Cu6Sn5 (C2/c) by r2SCAN (remark: metallic, and in good metals electrons carry most of the heat) → PBEsol Wiedemann-Franz electronic thermal conductivity κel at room temperature 65 W/m-K, ratio of bulk to shear moduli (K/G) 2.21, longitudinal acoustic velocity 4.25 km s⁻¹, sound velocity vT (shear mode) 2.26 km s⁻¹, average acoustic velocity 2.52 km s⁻¹, Debye temperature θD 288 K, minimum lattice thermal conductivity 0.72 W/m-K
V4AlC3 MAX phase (P63/mmc) by r2SCAN (remark: metallic, and in good metals electrons carry most of the heat) → Wiedemann–Franz electronic thermal conductivity at room temperature 20 W/m-K, ratio of bulk to shear moduli (K/G) 1.30, longitudinal acoustic velocity 9.39 km s⁻¹, sound velocity vT (shear mode) 5.78 km s⁻¹, average acoustic velocity 6.38 km s⁻¹, Debye temperature θD 870 K, minimum lattice thermal conductivity 2.4 W/m-K